Computed values

Compound & Symmetry & Functional & Electronic DOS at the Fermi energy [per eV per atom] \\
\hline
V12Pt3Al & Pmmm, No. 47 & r²SCAN & 0.96 \\
Fe2RhPt4Cu & P4mm, No. 99 & r²SCAN & 0.57 \\
Sr3Au2Ga3 & Cmcm, No. 63 & r²SCAN & 0.73 \\
LaMgRhGe2 & I-4m2, No. 119 & r²SCAN & 0.35 \\
TiV2AuN & P4/mmm, No. 123 & r²SCAN & 0.37 \\
Mg12Ga6Sn & R-3, No. 148 & r²SCAN & 0.35 \\
Ir2AuZn8 & Cmmm, No. 65 & r²SCAN & 0.33 \\
Ti4Cr2In3C3 & C2/c, No. 15 & r²SCAN & 0.40 \\